Computed values

We ran r2SCAN+rVV10 on monoclinic ScBr2I (space group C2/m, #12) (remark: doubtful: the gap is so narrow that the bands may be crossed or inverted) and found that its theoretical band-gap energy is 0.10 eV.

We ran HISS on tetragonal Ni2AgCuIn8 (110) (space group P422, #89) (9.3 Å thick film) and found that its theoretical band-gap energy is 0.00 eV.

When KNpSn2Cl8 (space group P-1) is calculated with HSE06 hybrid DFT, the theoretical band-gap energy is 3.30 eV.

When La3AlO6 (space group R-3) is calculated with HSE06 hybrid DFT, the theoretical band-gap energy is 5.39 eV.